Simulation summary

MnP-type iridium monosilicide (Pnma); r²SCAN; calculated band gap with spin-orbit coupling 0.00 eV
MoSb2 (C2/m); HSE; calculated band gap with spin-orbit coupling 0.00 eV